DFT results

- W-Mo compound W2Mo5 (I4/mmm): PBEsol+DMFT maximum PM-phase persistent d-shell moment 0.085 Bohr magnetons, largest instantaneous d-shell magnetic moment 1.749 Bohr magnetons, mass enhancement m*/m 1.073
- titanium vanadium tin sulfide TiVSn2S8 (P-3m1), -1.2% biaxial strain in the (0001) plane: PBEsol+DMFT maximum PM-phase persistent d-shell moment 0.916 Bohr magnetons, largest instantaneous d-shell magnetic moment 1.915 Bohr magnetons, mass enhancement m*/m 1.833
- hafnium iron cobalt silicide HfFeCoSi (P4222): PBEsol+DMFT maximum PM-phase persistent d-shell moment 0.314 Bohr magnetons, largest instantaneous d-shell magnetic moment 1.687 Bohr magnetons, mass enhancement m*/m 1.468
- Pd-Ni-In compound PdNi2In (P4/mmm): PBEsol+DMFT maximum PM-phase persistent d-shell moment 0.288 Bohr magnetons, largest instantaneous d-shell magnetic moment 1.004 Bohr magnetons, mass enhancement m*/m 2.112